Simulation summary

crystal, space group, system, functional, remark, result
RhPt5, Cmmm, -, HSE06, -, bulk modulus 278 GPa
KNa2TaS4, Pmn2_1, -, r²SCAN+rVV10, -, energy above hull 24 meV/atom; cohesive energy 4.34 eV/atom; density 3.20 g/cm³; formation energy with spin-orbit coupling -1.361 eV/atom
Zn4InGaO7, P6_3/mmc, CB electrons, r²SCAN + spin-orbit coupling, -, Seebeck coefficient at 900 K (doping 1e+18 per cm³) -424 μV/K; Seebeck coefficient at 900 K (doping 1e+19 per cm³) -229 μV/K; Seebeck coefficient at 900 K (doping 1e+20 per cm³) -84 μV/K
Co6Ga5Ge, Cmmm, "neutral point defect V_Ga (site 1 of 3), calculated in a cell of 36 atoms", r²SCAN+rVV10, doubtful, density of states within about 0.4 eV of the Fermi level 0.461 states/eV per atom; spin polarisation near the Fermi level 16.93 %; net spin moment of the cell 5.654 μB; largest spin moment on one atom 0.962 μB
PrFe2Si2, I4/mmm, -, r2SCAN, -, elastic constant (C11) 188 GPa; elastic constant (C12) 91.9 GPa; elastic constant (C13) 72.8 GPa; elastic constant (C33) 205 GPa; elastic constant (C44) 72.0 GPa; elastic constant (C66) 92.6 GPa
Cd5PoS4, I-4m2, -, r²SCAN+rVV10 shifted to the HSE06 gap, -, theoretical onset above band gap 0.22 eV; onset of direct absorption at 10 per μm 2.57 eV; direct absorption at 589 nm 5.1 per μm; efficiency of an ideal solar cell 0.5 μm thick by direct absorption 14.4 %
Nb8Ni, I4/mmm, -, PBEsol, -, density of states within about 0.2 eV of the Fermi level 0.980 states/eV per atom
Ti2Rh3Sn2, R3m, -, r2SCAN, -, "electrons per atom (filled shells, Ti 3d) 2.7; band centre from the Fermi level (filled shells, Ti 3d) -2.51 eV; electrons per atom (filled shells, Rh 4d) 8.4; band centre from the Fermi level (filled shells, Rh 4d) -3.39 eV; electrons per atom (filled shells, Sn 5s) 1.3; band centre from the Fermi level (filled shells, Sn 5s) -8.68 eV"
"a-HfO2-TiO2-Ta2O5-ZrO2 (20.9 mol% TiO2, 11 mol% ZrO2 and 9.9 mol% Ta2O5, balance HfO2)", -, -, r2SCAN, a learned potential made the glass, static dielectric constant 19.297
Y6Sb2As3Te, C2/m, -, r²SCAN+rVV10, -, states at Fermi level with spin-orbit coupling 0.18 per eV per atom
VOF2, P2_1/c, -, r²SCAN+U, -, mean electron effective mass 2.20 m_e
Ba5Ga5Sn, P-6m2, -, r2SCAN, -, "electrons per atom (filled shells, Ba 5p) 6.0; band centre from the Fermi level (filled shells, Ba 5p) -14.25 eV; electrons per atom (filled shells, Ga 4s) 1.2; band centre from the Fermi level (filled shells, Ga 4s) -5.98 eV; electrons per atom (filled shells, Ga 4p) 2.6; band centre from the Fermi level (filled shells, Ga 4p) -2.46 eV"
BaCa3Ni, Pm-3m, -, r2SCAN, -, interband ε2 (3 eV) 4.2; interband ε2 (5 eV) 1.9
YScO3, Pnma, point defect O_i, r²SCAN with HSE06 band edges, -, zero phonon line (electron capture at charge 0) 3.77 eV; relaxation energy (electron capture at charge 0) 3.20 eV; mean phonon energy (electron capture at charge 0) 70 meV; lower bound on the Huang Rhys factor (electron capture at charge 0) 45.4; classical barrier to nonradiative capture (electron capture at charge 0) 0.03 eV
K2Co2PdSe4, Fmmm, -, r2SCAN, -, "electrons per atom (filled shells, K 3p) 6.0; band centre from the valence band top (filled shells, K 3p) -14.76 eV; electrons per atom (filled shells, Co 3d) 7.7; band centre from the valence band top (filled shells, Co 3d) -1.80 eV; electrons per atom (filled shells, Pd 4d) 9.0; band centre from the valence band top (filled shells, Pd 4d) -3.10 eV"
CrRuIr6, P4/mmm, -, r2SCAN, -, field gradient Vzz (Cr) -1.05 ×10²¹ V/m²; field gradient's asymmetry (Cr) 0.00; quadrupole coupling size (Cr) 3.82 MHz; highest NQR line (Cr) 1.91 MHz; field gradient Vzz (Ru) 1.72 ×10²¹ V/m²; field gradient's asymmetry (Ru) 0.00
Tl2CuAsO4, P2_1, -, HSE06, -, theoretical least direct gap 3.26 eV; theoretical band gap with spin-orbit coupling 2.74 eV; theoretical least direct gap with spin-orbit coupling 3.14 eV
MnNi6Ga5, Cmmm, -, r2SCAN, "metallic, and in good metals electrons carry most of the heat", bulk over shear modulus 3.47; longitudinal sound speed 5.21 km/s; transverse sound speed 2.37 km/s; mean sound speed 2.68 km/s; Debye temperature 348 K; minimum lattice thermal conductivity 1.1 W/(m K)
trigonal Fe3B7O13Cl boracite, -, -, r²SCAN+U, -, nearest neighbours (B–O) 1.37 Å; nearest neighbours (Fe–O) 2.02 Å; nearest neighbours (Fe–Cl) 2.54 Å
Fe3C, R-3c, -, "r²SCAN with spin-orbit coupling, self-consistent", -, self-consistent anisotropy constant K in r2SCAN 1.02 MJ/m³; self-consistent anisotropy energy per magnetic atom in r2SCAN 0.086 meV
C8H2Cu2N12O, C2/c, -, r²SCAN+rVV10, -, magnetisation 0.074 T
"N in place of Si at the interface of CoSi2(111) on Si(111), type A", -, 1.95×10¹⁴ per cm², r2SCAN, another sort of site lies lower; an idealized interface; this method failed its lab check, electron barrier 0.36 eV; hole barrier 0.41 eV
Ca2Ni3RuP4, P-4m2, -, r2SCAN, -, states at the Fermi level 0.59 per eV per atom
MoFe2 Laves phase, P6_3/mmc, -, r2SCAN, -, formation energy 0.14 eV/atom